Calculated properties

Li3AgAl4O8 (space group R-3m) by HSE06+BSE → electron–hole binding energy of the lowest direct excitonic state 1.111 eV, lowest optically allowed excitonic transition energy 4.779 eV, index of refraction at 589 nm (excitons included) 1.880
SrBaNH (space group P6_3mc, #186), on the lattice of BaCaNH by HSE06+BSE → electron–hole binding energy of the lowest direct excitonic state 0.415 eV
Ne (space group Im-3m, #229), at 2 GPa by HSE06+BSE → electron–hole binding energy of the lowest direct excitonic state 3.667 eV, lowest optically allowed excitonic transition energy 11.45 eV, index of refraction at 589 nm (excitons included) 1.188; vs measured: Ne (solid, Fm-3m) at ambient pressure: exciton binding energy 4.12 eV (n=1 bulk exciton, J=1/2, gap minus n=1 energy)
Ca2K3F7 (space group I4/mmm, #139) by G0W0+BSE → electron–hole binding energy of the lowest direct excitonic state 1.861 eV, lowest optically allowed excitonic transition energy 8.514 eV, strong-absorption edge at α = 10 × 10⁴ cm⁻¹ 8.334 eV, R at 589 nm 2.776 %, real refractive index (589 nm) 1.400, real refractive index (193 nm) 1.493
C6H10O6 (space group C2, #5) by G0W0+BSE → electron–hole binding energy of the lowest direct excitonic state 2.902 eV, lowest optically allowed excitonic transition energy 7.318 eV, index of refraction at 589 nm (excitons included) 1.517
SrH2F4 (space group Fddd, #70) by HSE06+BSE → electron–hole binding energy of the lowest direct excitonic state 1.798 eV, lowest optically allowed excitonic transition energy 7.992 eV, strong-absorption edge at α = 10 × 10⁴ cm⁻¹ 8.124 eV, R at 589 nm 3.213 %, real refractive index (589 nm) 1.437, real refractive index (193 nm) 1.586
SiNH6F (space group R3m, #160) by HSE06+BSE → electron–hole binding energy of the lowest direct excitonic state 1.211 eV, lowest optically allowed excitonic transition energy 5.673 eV, index of refraction at 589 nm (excitons included) 1.618
Na4AlGaF10 (space group C2/m), +3.6% shear strain between [100] and [010] by HSE06+BSE → electron–hole binding energy of the lowest direct excitonic state 2.262 eV, lowest optically allowed excitonic transition energy 6.426 eV, strong-absorption edge at α = 10 × 10⁴ cm⁻¹ 6.313 eV, R at 589 nm 2.984 %, real refractive index (589 nm) 1.418